Task: estimate the r²SCAN+rVV10 shifted to the HSE06 gap result for C20H15ClN2O (space group P-1).
Answer: calculated energy difference ΔE (absorption onset minus band gap) 0.00 eV, direct contribution to the absorption coefficient at 589 nm 0.00 per μm and theoretical maximum power conversion efficiency of a 0.5 μm thick solar cell from direct absorption 13.9 %

Task: estimate the r²SCAN+rVV10 result for In4GaS6 (space group Cc).
Answer: plasma energy ħω_p 1.72 eV, root mean square (RMS) electron velocity on the Fermi surface 4.50 ×10⁵ m/s, ρ·λ 75.1 ×10⁻¹⁶ Ω m², minimum plasma energy ħω_p 0.30 eV, maximum plasma energy ħω_p 2.52 eV and resistivity × MFP along the best axis 34.8 ×10⁻¹⁶ Ω m²

Q: What does r2SCAN give for Ca2Ag2Zn3 (space group C2/m)?
A: The elastic constant C46 is 0.6 GPa.

Q: What does r²SCAN with HSE06 band edges give for F_O in Mg2Mo3O8 (space group P6_3mc) (site 6c at 0.49 0.51 0.58, in the growth that favours it most) (remark: further charges may be stable)?
A: The formation energy (charge +1, Fermi level at VBM) is -0.91 eV.

Task: estimate the r2SCAN result for WNb2Al (space group P4/mmm).
Answer: mass per unit volume 9.747 g/cm³, mean nearest-neighbour distance 2.799 Å, unit cell dimension a 3.335 Å, unit cell dimension c 6.074 Å and mean distance between the tungsten site and the 14 closest atoms 2.983 Å

Task: estimate the r²SCAN+rVV10 result for ordered In0.5Al0.5Se (space group I4/mcm) (at 300 K).
Answer: percentage ratio of third-order to harmonic forces under classical thermal sampling 18, percentage contribution of four-phonon processes to the scattering of heat-carrying phonons 23 and percentage of κ_lat carried by phonon coherences 6

Task: estimate the r2SCAN result for AlInGa2As3Sb (space group Amm2) (+4.5% biaxial strain in the (001) plane, other dimensions held).
Answer: mean nearest-neighbour distance 2.608 Å, shortest center-to-vertex distance in the In coordination polyhedron 2.663 Å and maximum distance from In to its first-shell neighbors 2.770 Å

Task: estimate the HSE06+SOC result for holes in ScIrF6 (space group R-3) (remark: The holes are so heavy that they may hop rather than move in bands, which the calculation assumes).
Answer: 600 K Seebeck coefficient when doped to 1e+18 carriers per cubic centimeter 821 uV/K, 600 K Seebeck coefficient when doped to 1e+19 carriers per cubic centimeter 622 uV/K, 600 K Seebeck coefficient when doped to 1e+20 carriers per cubic centimeter 424 uV/K and 600 K Seebeck coefficient when doped to 1e+21 carriers per cubic centimeter 226 uV/K